First-principles data

| crystal | space group | theory | remark | result |
|---|---|---|---|---|
| monoclinic In3La2Si2 | C2/m, no. 12 | r²SCAN | - | unscreened free-carrier plasma energy ħω_p 3.91 eV; lowest principal unscreened plasma frequency 3.53 eV; lowest bulk plasmon energy 12.77 eV; LSPR quality factor −ε′/ε″ (λ = 633 nm) 0.25; solar absorptance of an opaque sample 38 %; luminous transmittance T_lum for a 10 nm thin film 21 % |
| V2CuNi5 | Cmmm | LDA | doubtful: it includes the strain energy of another functional's geometry | ΔE_mix vs. I4/mmm VNi3 and I4/mmm VCu3 -0.680 meV per atom |